DFT results

WSeS (P-6m2) | r²SCAN and r²SCAN+rVV10 (remark: signs depend on the cell's orientation) | electro-optic tensor element r22 0.24 pm/V